{"compound": "titanium aluminum carbide 312", "space_group": "P63/mmc, #194", "method": "r2SCAN meta-GGA", "resistivity at 300 K of a square wire 8 nm wide in r2SCAN, with any correction for spin-orbit coupling [μΩ cm]": 23.9, "Drude lifetime of the electrons at 300 K in r2SCAN, with any correction for spin-orbit coupling [fs]": 26.6, "phonon-limited resistivity at 77 K by Ziman's formula in r2SCAN, with any correction for spin-orbit coupling [μΩ cm]": 1.03, "plasma energy in r2SCAN, with any correction for spin-orbit coupling [eV]": 3.30, "rise of the phonon-limited resistivity with temperature at 300 K in r2SCAN, with any correction for spin-orbit coupling [% per K]": 0.457, "ratio of the highest to the lowest resistivity by direction in r2SCAN, with any correction for spin-orbit coupling": 5.21}
{"compound": "Nb3Mo2Ru", "space_group": "P-3m1, #164", "system": "spin-orbit: if heavy", "method": "r2SCAN meta-GGA", "resistivity at 300 K of a square wire 8 nm wide in r2SCAN, with any correction for spin-orbit coupling [μΩ cm]": 19.7}
{"compound": "NbSi", "space_group": "Cmcm", "method": "r2SCAN meta-GGA", "resistivity at 300 K of a square wire 8 nm wide in r2SCAN, with any correction for spin-orbit coupling [μΩ cm]": 32.0, "Drude lifetime of the electrons at 300 K in r2SCAN, with any correction for spin-orbit coupling [fs]": 5.2, "phonon-limited resistivity at 77 K by Ziman's formula in r2SCAN, with any correction for spin-orbit coupling [μΩ cm]": 5.48, "plasma energy in r2SCAN, with any correction for spin-orbit coupling [eV]": 5.52, "rise of the phonon-limited resistivity with temperature at 300 K in r2SCAN, with any correction for spin-orbit coupling [% per K]": 0.361, "ratio of the highest to the lowest resistivity by direction in r2SCAN, with any correction for spin-orbit coupling": 1.71}
{"compound": "gamma-CuTi-type ZrAg", "method": "r2SCAN meta-GGA", "resistivity at 300 K of a square wire 8 nm wide in r2SCAN, with any correction for spin-orbit coupling [μΩ cm]": 29.7, "Drude lifetime of the electrons at 300 K in r2SCAN, with any correction for spin-orbit coupling [fs]": 15.0, "phonon-limited resistivity at 77 K by Ziman's formula [μΩ cm]": 2.74, "plasma energy in r2SCAN, with any correction for spin-orbit coupling [eV]": 4.50, "rise of the phonon-limited resistivity with temperature at 300 K in r2SCAN, with any correction for spin-orbit coupling [% per K]": 0.356, "ratio of the highest to the lowest resistivity by direction in r2SCAN, with any correction for spin-orbit coupling": 1.18}